{"compound": "alpha-OsP4", "space_group": "P21/c", "system": "189Os Mössbauer spectrum", "method": "DFT (r2SCAN)", "Os isomer shift relative to a ¹⁸⁹Ir source [mm/s]": 0.39}
{"compound": "Li2PbOsCl8", "space_group": "P-1", "system": "189Os Mössbauer spectrum", "method": "r2SCAN+rVV10", "Os isomer shift relative to a ¹⁸⁹Ir source [mm/s]": 1.01}
{"compound": "Dy2OsB6", "space_group": "Pbam", "system": "189Os Mössbauer spectrum", "method": "DFT (r2SCAN)", "Os isomer shift relative to a ¹⁸⁹Ir source [mm/s]": 0.06}
{"compound": "A15 Nb3Os", "space_group": "Pm-3n", "system": "189Os Mössbauer spectrum", "method": "DFT (r2SCAN)", "Os isomer shift relative to a ¹⁸⁹Ir source [mm/s]": -1.44, "nuclear quadrupole coupling constant of osmium [mm/s]": 0.00}